According to GGA-PBEsol, Ga₃RuCaLi [R3m] has a unit-cell volume (hexagonal axes, Z = 3) of 310.0 Å³.
At the r²SCAN level, ZrMg₁₄Y [Pm] shows a unit cell volume (Z = 1) of 373.1 Å³.
At the GFN1-xTB (tight binding) level, Ga4SbAs2P [P-42m] shows a volume of the unit cell of 198.4 Å³ and a number of atoms in the cell of 8.
According to r²SCAN, TiSr₂O₃ [Immm] has a conventional cell volume (Z = 2) of 183.4 Å³.
According to r²SCAN+U, Mn₃Pb₂O₈ [C2/m] has a volume of the conventional unit cell of 346.8 Å³ and a number of formula units Z of 2.
According to GFN1-xTB (tight binding), ZnCu₂Br₄ [P4̄2m] has a volume of the conventional unit cell of 189.1 Å³ and a number of formula units Z of 1.
At the r²SCAN level, cesium scandium molybdate (CsScMo₂O₈) [P3̄m1] shows a volume of the conventional unit cell (12 atoms) of 238.6 Å³.
According to MACE-MPA-0 (machine-learned potential), In2GaAl3N6 [Cm] has a unit cell volume of 297.8 Å³ and a number of atoms in the cell of 24.